DFT results

| formula | space group | functional | result |
|---|---|---|---|
| CeS$_2$ (cerium disulfide) | P4/nmm | PBEsol | volume of the unit cell (Z = 2) 120.8 Å³ |
| CrNi$_3$Pd$_{12}$ | P4/mmm | r2SCAN | cell volume 227.0 Å³; number of atoms in the cell 16 |
| barite-type strontium sulphate | - | B3LYP | unit cell volume (Z = 4) 322.1 Å³ |
| MgTiAuLi | F-43m | rVV10 | unit-cell volume 267.6 Å³; number of formula units Z 4 |